Computed values

[r2SCAN] UNi₄In (space group F4̄3m): magnetisation = 0.056 T, spin polarisation at Fermi level = -10 %
[r2SCAN] RuZn₇ (space group Fm3̄m): magnetisation = 0.039 T, spin polarisation at Fermi level = 8 %
[r2SCAN] Pb₂CdRuO₆ (space group P2₁/c): magnetisation = 0.17 T, spin polarisation at Fermi level = 100 %
[r²SCAN+U] Cs₂CuPuBr₆ (space group C2/m): magnetisation = 0.16 T
[r2SCAN] ScNi₁₅Zn₄ (space group P4/mmm): magnetisation = 0.34 T, spin polarisation at Fermi level = -64 %
[r²SCAN+U] NaMgTiCl6 (space group C2/c): magnetisation = 0.054 T
[r2SCAN] Am₂Ti₂O₅S₂ (space group I4/mmm): magnetisation = 0.83 T, spin polarisation at Fermi level = 100 %
[r²SCAN+U] RbPuTiBr₆ (space group C2/c): magnetisation = 0.24 T
[r²SCAN+U+rVV10] CuV2F12 (space group P-1): magnetisation = 0.065 T
[r2SCAN] CrAlSi (space group Fdd2): magnetisation = 0.31 T, spin polarisation at Fermi level = -100 %
[r2SCAN] MnCo₄Ga₃ (space group Pmmm): magnetisation = 0.63 T, spin polarisation at Fermi level = 46 %
[r2SCAN] Sc₁₂IrIn₃ (space group P4/mmm): magnetisation = 0.12 T, spin polarisation at Fermi level = 39 %
[r²SCAN+U] Sr₇CaCo₄Fe₄O₂₄ (space group R3m): magnetisation = 0.73 T, spin polarisation at Fermi level = 73 %
[r2SCAN] MoCr (space group Pm3̄m): magnetisation = 0.091 T, spin polarisation at Fermi level = -12 %
[r²SCAN+rVV10] Cs3Eu2Cl7 (space group I4/mmm): magnetisation = 0.37 T
[r2SCAN] Y2Mn3FeGe4 (space group P-4m2): magnetisation = 0.37 T, spin polarisation at Fermi level = 12 %